RbNaZn3O4 (Cm) was studied in ensemble Monte Carlo (on r2SCAN's valleys corrected by HSE06), where its electron drift velocity at 100 kV/cm and 600 K equals 0.48 10⁷ cm/s.